Calculated properties

tetragonal Ga$_2$Ir$_2$Sc [I4/mmm] | OFR2 | cell volume V (Z = 2): 167.2 Å³ | volume per atom: 16.72 Å³
rhombohedral AgAsSe$_2$ [R$\bar{3}$m] | r²SCAN+rVV10 | unit cell volume (hexagonal axes, Z = 3): 253.5 Å³